DFT results

Within r2SCAN + spin-orbit coupling, holes in barium yttrium indium oxide (Ba2YInO5) in #36 (remark: The holes are so heavy that they may hop rather than move in bands, which the calculation assumes) is found to have a Seebeck coefficient α for a doping density of 1e+18/cm³ at 900 K of 868 μV K⁻¹, a Seebeck coefficient α for a doping density of 1e+19/cm³ at 900 K of 670 μV K⁻¹, a Seebeck coefficient α for a doping density of 1e+20/cm³ at 900 K of 472 μV K⁻¹ and a Seebeck coefficient α for a doping density of 1e+21/cm³ at 900 K of 276 μV K⁻¹.
Within hybrid DFT (HSE06), yttrium rhodium hydride (YRh3H6) in #155 is found to have a calculated band gap of 0.0 eV.
Within r2SCAN+U, CrRuF6 in R-3 is found to have a ΔE_hull of 12 meV atom⁻¹ and a ρ of 4.65 g/cc.
InGa2TeSe2 in #156 (pressure: 2 GPa) was studied in r2SCAN+D3(BJ), where its mean atomic volume equals 26 A^3/atom.
the V-Mn-Ru compound V2MnRu3 in #123 was studied in DFT (r2SCAN), where its V–Ru nearest-neighbor distance equals 2.49 Å and its Mn–Ru nearest-neighbor distance equals 2.71 Å.
Within r2SCAN+rVV10, tin niobium oxide (SnNb2O5) in #13 is found to have a mean atomic volume of 14 A^3/atom.
CoSbAs in P21/c was studied in DFT (r2SCAN), where its ΔE_f equals -0.2 eV/atom.
the La-Sc-Pd compound LaScPd6 in #123 was studied in DFT (r2SCAN), where its resistivity–mean free path product along the worst axis equals 21.2 ×10⁻¹⁶ Ω m².
Within rVV10, SnPbGe2Te6 in P312 is found to have a calculated band gap of 0.0 eV.
Within DFT (r2SCAN), TiGeSi(11-1) in #15 (terminated by Ge over Si) is found to have an E_surf of 1.3 J m-2.
Within DFT (r2SCAN), Ca6La6ScGa6Al6Hf6SbO48(01-1) in #1 is found to have an E_surf of 1.3 J m-2.
Within DFT (r2SCAN), Sc3SbS in #15 is found to have a number of 3d electrons per scandium atom in filled states of 1.9, an occupied Sc 3d band centre relative to E_F of -2.06 eV, a number of 5s electrons per antimony atom in filled states of 1.6, an occupied Sb 5s band centre relative to E_F of -9.95 eV, a number of 5p electrons per antimony atom in filled states of 4.0 and an occupied Sb 5p band centre relative to E_F of -3.07 eV.
Within DFT (r2SCAN), Pb3Ga3SbSi2O14 in #150 is found to have a calculated band gap of 3.4 eV.
When SrO (Fm-3m) is measured, the cohesive energy is 5.2 eV per atom (atomization enthalpy at 298 K, from measured heats, thermochemical cycle) and the density is 5.1 g/cm³ (cubic, 298 K). rock-salt SrO in #225 was studied in DFT (r2SCAN), where its ΔE_hull equals 0.0 meV atom⁻¹, its crystal binding energy relative to isolated atoms equals 5.29 eV/atom and its ρ equals 5.01 g/cc.
zirconium niobium oxide (ZrNbO4) in #109 was studied in PBEsol+U (remark: without LO-TO splitting), where its highest optical phonon frequency at Γ equals 775 cm⁻¹.
The (131) surface of Cr3C2 in Cmcm was studied in r2SCAN+rVV10, where its E_surf equals 2.6 J m-2.
Within DFT (r2SCAN), the Hf-Ga-Al compound HfGa3Al2 in #65 is found to have a bandwidth of hyperbolic dispersion of 0.00 eV and a mean imaginary part of the interband dielectric function from 800 to 2500 nm of 67.
Within DFT (r2SCAN), La2MgAu3Zn4 in P-4m2 is found to have a mean atomic volume of 21 A^3/atom.
Within r2SCAN+rVV10, Bi6GeTe10 in #166 is found to have a calculated minimum direct band gap of 0.76 eV and a bandgap calculated with spin–orbit coupling (SOC) of 0.00 eV.
Within DFT (r2SCAN), the Ni-In-Ga compound NiInGa2 in #63 is found to have an elastic modulus c11 of 126 GPa, an elastic modulus c12 of 77.5 GPa, an elastic modulus c13 of 81.6 GPa, an elastic modulus c22 of 187 GPa, an elastic modulus c23 of 50.9 GPa and an elastic modulus c33 of 153 GPa.
Within DFT (r2SCAN), YCu2 on AlGaN2(10-10) is found to have an interface energy E_int of 0.06 J m-2.
Within hybrid DFT (HSE06), SrCa2SbI3 in #123 is found to have a calculated minimum direct band gap of 1.85 eV.
Within r2SCAN+rVV10, RbSrCl3 in Pnma is found to have a square root of the per-axis mean-square displacement (MSD) of Rb at 298 K of 0.199 Å, a square root of the per-axis mean-square displacement (MSD) of Sr at 298 K of 0.139 Å and a square root of the per-axis mean-square displacement (MSD) of Cl at 298 K of 0.198 Å.
the La-Zn-In compound La2Zn2In in #65 was studied in DFT (r2SCAN), where its shear modulus equals 24.5 GPa, its E-modulus equals 63.6 GPa, its ν equals 0.30, its ρ equals 6.71 g/cc, its bulk modulus equals 50.5 GPa and its universal elastic anisotropy index equals 1.3.